Simulation summary

We ran r2SCAN+rVV10 on tetragonal Li7BiS2 (space group I41/amd, no. 141) and found that its volume of the unit cell is 714.0 Å³ and its number of formula units Z is 4.